Computed values

GeSiTi2V2 in I4mm by PBEsol+DMFT -> Sommerfeld coefficient 9.282 mJ/(mol K²)
P3Rh4Y in P4/mmm by PBEsol+DMFT -> Sommerfeld coefficient 9.136 mJ/(mol K²)
CoPtNi3Al5 in P4mm, P4mm order with 9% unlike pairs by PBEsol+DMFT -> Sommerfeld coefficient 17.54 mJ/(mol K²)
Cu3Ga2Ni3 in Pmmm by PBEsol+DMFT -> Sommerfeld coefficient 7.720 mJ/(mol K²)
S8TaV2W in Pmm2, (010) in-plane biaxial strain of +0.8% by PBEsol+DMFT -> Sommerfeld coefficient 31.39 mJ/(mol K²)
MoS2Se4Sn2 in P3m1 by PBEsol+DMFT -> Sommerfeld coefficient 4.707 mJ/(mol K²)
FeLa in R-3m by PBEsol+DMFT -> Sommerfeld coefficient 26.30 mJ/(mol K²)
Co4SiGe in Pmn21, on the lattice of Ru4SiGe by PBEsol+DMFT -> Sommerfeld coefficient 58.866 mJ/(mol K²)